compound & space group & method & formation enthalpy [eV per atom] \\
\hline
PtNiFe₄ & Pmmm, #47 & r²SCAN & -0.12 \\